According to DFT-PBEsol, SrWF6 (R-3m, no. 166) has a unit cell volume (hexagonal axes) of 325.0 Å³ and a number of formula units Z of 3.
According to DFT (r2SCAN), CaScNiGa3 (I-4m2, no. 119) has a unit cell volume (24 atoms) of 466.1 Å³.
According to DFT (LDA), PdPt (R-3m, no. 166) has a unit cell volume (hexagonal axes, 6 atoms) of 86.37 Å³ and a volume per atom of 14.40 Å³.
According to r2SCAN+U+rVV10, huebnerite MnWO4 has a unit cell volume (12 atoms) of 137.5 Å³.
At the PET-OMat-S (machine-learned potential) level, ordered Mg0.5Zn0.5O (P3m1, no. 156) shows a unit cell volume (4 atoms) of 49.22 Å³.
According to DFT-PBE, Al5InN3P3 (P31m, no. 157) has a unit cell volume of 192.1 Å³ and a number of atoms in the cell of 12.
According to DFT (r2SCAN), Hf4IrCu (P4/mmm) has a unit cell volume (Z = 1) of 112.3 Å³.
According to DFT (r2SCAN), Hf3WC4 (P63/mmc, no. 194) has a unit cell volume of 188.8 Å³, a number of atoms in the cell of 16 and a volume per atom of 11.80 Å³.